First-principles data

With MACE-MPA-0 (machine-learned potential), we obtain for zinc blende magnesium selenide a relative energy vs. the wurtzite polymorph of 1.82 meV/atom.